Task: estimate the HSE06 with r2SCAN's spin-orbit shift result for a bilayer with molybdenum disulfide on top of PbBi2Te4.
Answer: calculated upper sheet's gap 2.07 eV